Computed values

Q: What does HSE06 give for SrZnSi3 in I4mm, tetragonal?
A: The formation energy is -0.13 eV per atom.